First-principles data

Compound; Symmetry; Case; Theory; Remark; Transition level ε(2-/1-) measured from the VBM [eV]; Transition level ε(2-/1-) measured down from the CBM [eV]
SrCu₂O₂; I4₁/amd; O-site vacancy (VO); DD-RSH-CAM; further charges may be stable; 3.97; 0.23